Computed values

compound, space group, theory, result
Ta2NbWCo2, Fmm2, r2SCAN+rVV10, unit cell volume 356.3 Å³; number of atoms in the cell 24; volume per atom 14.85 Å³
scheelite-type potassium pertechnetate, -, DFT (r2SCAN), unit cell volume (24 atoms) 403.4 Å³
Ba2ZnWO6, Fm-3m, r2SCAN+D4, conventional cell volume (Z = 4) 532.8 Å³; volume per atom 13.32 Å³
ScPtCuZn, F-43m, PET-OMat-S (machine-learned potential), unit-cell volume (Z = 4) 251.1 Å³